Q: What does DFT (r2SCAN) give for Mg₅S₃Se₂ [Immm, No. 71]?
A: The unit cell volume is 374.9 Å³, the number of formula units Z is 2 and the volume per atom is 18.75 Å³.

Q: What does PET-OMat-S+D3(BJ) (machine-learned potential) give for Mo₃SSe₄Te [Cm, No. 8]?
A: The conventional cell volume is 363.3 Å³ and the number of formula units Z is 2.

Q: What does DFT (LDA) give for In2CS [R3m]?
A: The unit cell volume (hexagonal axes) is 238.2 Å³ and the number of formula units Z is 3.

Task: estimate the rigid-ion Morse (force field) result for ZrMnO₃ [R3c, No. 161].
Answer: unit cell volume (hexagonal axes) 370.7 Å³ and number of atoms in the cell 30

Task: estimate the r2SCAN+D3(BJ) result for RbNbOI4 [P-1].
Answer: unit cell volume (Z = 1) 233.7 Å³

Q: What does DFT (r2SCAN) give for Sn₂CTe₆ [C222, No. 21]?
A: The conventional cell volume (18 atoms) is 788.0 Å³.

Task: estimate the r2SCAN+rVV10 result for In5Te6 [C2/m].
Answer: unit cell volume 668.8 Å³ and number of formula units Z 2

Q: What does DFT (r2SCAN) give for IrHo₃Ge₃ [C2/m, No. 12]?
A: The unit cell volume is 581.6 Å³ and the number of atoms in the cell is 28.

Q: What does DFT (r2SCAN) give for Ba₄TeSeH₄ [Cmmm, No. 65]?
A: The cell volume V is 515.8 Å³ and the number of formula units Z is 2.

Task: estimate the BLYP result for AlYO₃ [Cc, No. 9].
Answer: unit cell volume (20 atoms) 312.5 Å³

Q: What does DFT (PBEsol) give for P₄Te₃ [R3̄m, No. 166]?
A: The unit cell volume (hexagonal axes, Z = 3) is 452.0 Å³ and the volume per atom is 21.52 Å³.

Q: What does DFT (PBE) give for BiGaAsSb [R3m]?
A: The volume of the unit cell (hexagonal axes) is 314.9 Å³, the number of formula units Z is 3 and the volume per atom is 26.24 Å³.

Task: estimate the r2SCAN+U+rVV10 result for ThMn₂Si₄O₁₂ [P4/nbm, No. 125].
Answer: unit cell volume 449.9 Å³, number of atoms in the cell 38 and volume per atom 11.84 Å³

Task: estimate the DFT (LDA) result for SnBr₂ [P3̄m1, No. 164].
Answer: volume of the conventional unit cell (3 atoms) 94.14 Å³

Task: estimate the r2SCAN+rVV10 result for CdLiRbTe₂ [I4̄m2, No. 119].
Answer: unit-cell volume (10 atoms) 317.3 Å³

Task: estimate the DFT (PBE) result for Co₆MoZr [Pmm2, No. 25].
Answer: volume of the unit cell (8 atoms) 98.84 Å³